Q: What does r²SCAN+rVV10 give for I3NaSr in P-6?
A: The volume of the unit cell (5 atoms) is 213.4 Å³.